Simulation summary

Crystal	Symmetry	Theory	Result
Ra5HO4	C2/m	DFT-r2SCAN	λ at the reflectance dip 700 nm; R_min at the reflectivity dip 1 %
ScTa₃N₄	Pm3̄m, cubic	DFT-r2SCAN	elastic shear modulus 157 GPa; modulus of elasticity 405 GPa